{"compound": "La₄InAl₃", "space_group": "R3̄m", "method": "r2SCAN", "energy above the ground-state hull [meV/atom]": 76, "cohesive energy E_c [eV per atom]": 4.05, "total density of states (TDOS) at E_F [per eV per atom]": 0.31, "bare Sommerfeld coefficient [mJ/(mol K²)]": 5.92, "ρ_calc [g/cc]": 5.46}
{"compound": "CuHg₂GaTe₄", "space_group": "I4̄2m", "method": "r2SCAN+rVV10", "phonon entropy S_ph(50 K) [J/(mol K)]": 84.8, "phonon entropy S_ph(100 K) [J/(mol K)]": 176.8, "phonon entropy S_ph(200 K) [J/(mol K)]": 298.4, "phonon entropy S_ph(298 K) [J/(mol K)]": 374.4, "phonon entropy S_ph(600 K) [J/(mol K)]": 512.0, "phonon entropy S_ph(1000 K) [J/(mol K)]": 613.6}
{"compound": "EuNi₁₂B₆", "space_group": "R3̄m", "expt.": "density 7.84 g/cm³ (SrNi12B6 type, calculated from unit cell, X-ray diffraction)", "method": "r2SCAN", "energy above the ground-state hull [meV/atom]": 0.0, "cohesive energy E_c [eV per atom]": 5.38, "total density of states (TDOS) at E_F [per eV per atom]": 0.54, "bare Sommerfeld coefficient [mJ/(mol K²)]": 24.3, "ρ_calc [g/cc]": 8.03}
{"compound": "MnAl₃", "space_group": "P4₂/mnm", "method": "PBEsol+DMFT", "electronic heat capacity coefficient [mJ/(mol K²)]": 17.072}
{"compound": "CoRhAs6", "space_group": "C2/m", "method": "r2SCAN", "energy above the ground-state hull [meV/atom]": 9, "cohesive energy E_c [eV per atom]": 3.80, "total density of states (TDOS) at E_F [per eV per atom]": 0.005, "bare Sommerfeld coefficient [mJ/(mol K²)]": 0.088, "ρ_calc [g/cc]": 6.96}
{"compound": "Ni₂B", "space_group": "I4/mcm", "method": "PBEsol+DMFT", "electronic heat capacity coefficient [mJ/(mol K²)]": 5.535}
{"compound": "Sc₄RuRh₃", "space_group": "I4/mmm", "method": "r2SCAN", "energy above the ground-state hull [meV/atom]": 0.0, "cohesive energy E_c [eV per atom]": 5.82, "total density of states (TDOS) at E_F [per eV per atom]": 0.30, "bare Sommerfeld coefficient [mJ/(mol K²)]": 5.60, "ρ_calc [g/cc]": 7.45}
{"compound": "MgPdZn", "space_group": "Cmcm", "method": "r2SCAN", "energy above the ground-state hull [meV/atom]": 21, "cohesive energy E_c [eV per atom]": 2.95, "total density of states (TDOS) at E_F [per eV per atom]": 0.24, "bare Sommerfeld coefficient [mJ/(mol K²)]": 1.71, "ρ_calc [g/cc]": 7.13}
{"compound": "Ce₄B₂N₅", "space_group": "C2/m", "expt.": "Ce4B2N5 (monoclinic): density 7.03 g/cm³ (calculated from X-ray cell)", "method": "r2SCAN", "energy above the ground-state hull [meV/atom]": 0.0, "cohesive energy E_c [eV per atom]": 6.33, "total density of states (TDOS) at E_F [per eV per atom]": 0.59, "bare Sommerfeld coefficient [mJ/(mol K²)]": 15.3, "ρ_calc [g/cc]": 7.18}
{"compound": "VPd₁₅In₄", "space_group": "P4/mmm", "method": "r2SCAN", "energy above the ground-state hull [meV/atom]": 18, "cohesive energy E_c [eV per atom]": 4.23, "total density of states (TDOS) at E_F [per eV per atom]": 0.63, "bare Sommerfeld coefficient [mJ/(mol K²)]": 29.6, "ρ_calc [g/cc]": 11.16}
{"compound": "Ca2Pd2O5", "space_group": "P21/c", "method": "PET-MAD, harmonic, on a structure that the potential relaxed and DFT didn't", "edge ratio ν_high/ν_low of the lowest-lying vibrational band gap predicted by an ML potential (1 for a gapless spectrum)": 1.03, "MLIP zero-point energy E_ZPE [meV/atom]": 62.8, "MLIP vibrational entropy S_vib at 298 K [J/(mol K)]": 172.8}
{"compound": "Pd₆Ag₂BP", "space_group": "R3̄", "method": "r2SCAN", "energy above the ground-state hull [meV/atom]": 59, "cohesive energy E_c [eV per atom]": 4.25, "total density of states (TDOS) at E_F [per eV per atom]": 0.24, "bare Sommerfeld coefficient [mJ/(mol K²)]": 5.7, "ρ_calc [g/cc]": 9.81}